Calculated properties

[r2SCAN+rVV10] Sr6P3N [R-3]: ratio of bulk to shear moduli (K/G) = 2.67, longitudinal sound velocity = 3.97 km s⁻¹, transverse speed of sound = 1.99 km s⁻¹, mean acoustic wave velocity = 2.23 km s⁻¹, TD = 211 K, minimal lattice thermal conductivity (k_min) = 0.45 W m⁻¹ K⁻¹
[r2SCAN meta-GGA] SrNi4As3 [P4/mmm] (remark: metallic, and in good metals electrons carry most of the heat): ratio of bulk to shear moduli (K/G) = 3.28, longitudinal sound velocity = 4.39 km s⁻¹, transverse speed of sound = 2.04 km s⁻¹, mean acoustic wave velocity = 2.30 km s⁻¹, TD = 269 K, minimal lattice thermal conductivity (k_min) = 0.72 W m⁻¹ K⁻¹
[r2SCAN meta-GGA] ScMg3 [Fm-3m] (remark: metallic, and in good metals electrons carry most of the heat): ratio of bulk to shear moduli (K/G) = 1.47, longitudinal sound velocity = 6.36 km s⁻¹, transverse speed of sound = 3.80 km s⁻¹, mean acoustic wave velocity = 4.20 km s⁻¹, TD = 444 K, minimal lattice thermal conductivity (k_min) = 0.98 W m⁻¹ K⁻¹
[r2SCAN+rVV10] C12H9ClMnN8 [P-1]: ratio of bulk to shear moduli (K/G) = 2.86, longitudinal sound velocity = 3.15 km s⁻¹, transverse speed of sound = 1.54 km s⁻¹, mean acoustic wave velocity = 1.73 km s⁻¹, TD = 231 K, minimal lattice thermal conductivity (k_min) = 0.70 W m⁻¹ K⁻¹
[r2SCAN meta-GGA] Bi2Pt2O7 [Fd-3m]: ratio of bulk to shear moduli (K/G) = 2.41, longitudinal sound velocity = 5.36 km s⁻¹, transverse speed of sound = 2.77 km s⁻¹, mean acoustic wave velocity = 3.10 km s⁻¹, TD = 394 K, minimal lattice thermal conductivity (k_min) = 1.1 W m⁻¹ K⁻¹
[r2SCAN meta-GGA] SrPd2Zn4 [P42/mnm] (remark: metallic, and in good metals electrons carry most of the heat): ratio of bulk to shear moduli (K/G) = 3.07, longitudinal sound velocity = 4.10 km s⁻¹, transverse speed of sound = 1.96 km s⁻¹, mean acoustic wave velocity = 2.20 km s⁻¹, TD = 252 K, minimal lattice thermal conductivity (k_min) = 0.66 W m⁻¹ K⁻¹
[r2SCAN meta-GGA] Sc4CoPd2 [R-3m] (remark: metallic, and in good metals electrons carry most of the heat): ratio of bulk to shear moduli (K/G) = 2.30, longitudinal sound velocity = 5.09 km s⁻¹, transverse speed of sound = 2.67 km s⁻¹, mean acoustic wave velocity = 2.98 km s⁻¹, TD = 332 K, minimal lattice thermal conductivity (k_min) = 0.81 W m⁻¹ K⁻¹
[r2SCAN+rVV10] PtSeS [P3m1]: ratio of bulk to shear moduli (K/G) = 1.46, longitudinal sound velocity = 3.31 km s⁻¹, transverse speed of sound = 1.98 km s⁻¹, mean acoustic wave velocity = 2.19 km s⁻¹, TD = 241 K, minimal lattice thermal conductivity (k_min) = 0.55 W m⁻¹ K⁻¹